DFT results

r²SCAN gives Mg₅Pd₄Au (space group P4/mmm, tetragonal) a Pd 4d orbital occupancy per atom of 9.7, a mean energy of the filled palladium 4d states measured from the Fermi level of -3.24 eV, an Au 5d orbital occupancy per atom of 9.8 and a mean energy of the filled gold 5d states measured from the Fermi level of -5.09 eV.